CdZn3Sn2O8 (R-3m) was studied in HSE06, where its calculated direct band gap equals 2.002 eV.